DFT results

Within MACE-MPA-0 (machine-learned potential), Zn2Ga3AlO8 (R-3m) (+0.75% biaxial strain in the (0001) plane) is found to have an elastic strain energy of 1.278 meV/atom and an average in-plane stress (tensile positive) of 2.560 GPa.